## half-Heusler BiPtLa in F-43m, no. 216
r²SCAN+rVV10 results
solar absorptance αs (opaque): 51 %
luminous transmittance of a 10 nm thick film: 24 %
mean imaginary dielectric constant ε₂ due to interband transitions at wavelengths of 800 to 2500 nm: 11